According to Stillinger-Weber (force field), HgZnTe2 (I-42d) has a volume of the conventional unit cell of 494.8 Å³ and a number of formula units Z of 4. At the PET-MAD-S 1.6 (machine-learned potential) level, monoclinic MgTiF₆ (C2/m) shows a volume of the conventional unit cell (16 atoms) of 219.2 Å³. According to DFT (LDA), CsSmCdSe3 (Cmcm) has a volume of the conventional unit cell of 715.4 Å³ and a number of formula units Z of 4. According to PET-OMat-S (machine-learned potential), Cr5FeIr2N2 (I4/mmm) has a volume of the conventional unit cell of 220.9 Å³ and a number of formula units Z of 2. At the DFT-PBEsol level, trigonal TaNb₂Ru₉ (P3̄m1) shows a volume of the conventional unit cell (12 atoms) of 171.2 Å³ and a volume per atom of 14.27 Å³. According to DFT (r2SCAN), trigonal In₂BP₂Sb (P3m1) has a volume of the conventional unit cell of 142.7 Å³, a number of atoms in the cell of 6 and a volume per atom of 23.78 Å³. At the DFT (r2SCAN) level, trigonal Sm₂CF₂ (P3̄m1) shows a volume of the conventional unit cell of 79.70 Å³ and a number of atoms in the cell of 5. At the DFT-PBEsol level, MoNb2W3 (P4/mmm) shows a volume of the conventional unit cell of 96.90 Å³, a number of atoms in the cell of 6 and a volume per atom of 16.15 Å³. At the DFT (r2SCAN) level, monoclinic Co₂PdPtNi₈ (C2/m) shows a volume of the conventional unit cell of 275.0 Å³ and a number of formula units Z of 2. According to DFT-PBEsol, tetragonal TaNb₃Cr₈ (P4̄m2) has a volume of the conventional unit cell of 161.9 Å³ and a number of formula units Z of 1. According to DFT (r2SCAN), tetragonal LaAg₂Ga₂ (I4/mmm) has a volume of the conventional unit cell (Z = 2) of 210.6 Å³. According to DFT-PBEsol, monoclinic SrSbAs₂ (C2/m) has a volume of the conventional unit cell (Z = 4) of 435.8 Å³. According to MACE-MPA-0 (machine-learned potential), cubic Ni₄CuAgTe₈ (F4̄3m) has a volume of the conventional unit cell (56 atoms) of 1329 Å³. At the PET-MAD-S 1.6 (machine-learned potential) level, orthorhombic IrSi shows a volume of the conventional unit cell of 115.2 Å³ and a number of formula units Z of 4. According to SevenNet-l3i5 (machine-learned potential), rhombohedral V₂Mn₃Si (R3̄m) has a volume of the conventional unit cell (hexagonal axes) of 219.2 Å³, a number of atoms in the cell of 18 and a volume per atom of 12.18 Å³. At the DFT (r2SCAN) level, tetragonal Ti₅WZn₂ (I4/mmm) shows a volume of the conventional unit cell of 255.5 Å³, a number of formula units Z of 2 and a volume per atom of 15.97 Å³. At the r2SCAN+rVV10 level, monoclinic La₃BiNSe (P2₁/m) shows a volume of the conventional unit cell of 372.5 Å³ and a number of formula units Z of 2. According to DFT-PBEsol, trigonal HfZr₃Sb₂P₂ (P3m1) has a volume of the conventional unit cell (8 atoms) of 163.7 Å³ and a volume per atom of 20.46 Å³. According to DFT (r2SCAN), tetragonal Zr₄AgZn₃ (P4/mmm) has a volume of the conventional unit cell (8 atoms) of 150.2 Å³ and a volume per atom of 18.78 Å³. At the MACE-MPA-0 (machine-learned potential) level, hexagonal LaAgSb (P6₃/mmc) shows a volume of the conventional unit cell (6 atoms) of 161.0 Å³ and a volume per atom of 26.83 Å³. According to DFT (r2SCAN), MoTi3CN (Amm2) has a volume of the conventional unit cell of 150.4 Å³ and a number of formula units Z of 2. According to PBE+U, monoclinic Mg₂CoNb₂O₈ (C2/c) has a volume of the conventional unit cell (Z = 4) of 596.4 Å³. At the GAM level, YNi4Ga (Cmmm) shows a volume of the conventional unit cell (12 atoms) of 173.8 Å³ and a volume per atom of 14.48 Å³. According to DFT-PBEsol, tetragonal Ag₂ClBr (I4̄2d) has a volume of the conventional unit cell of 433.7 Å³ and a number of formula units Z of 4.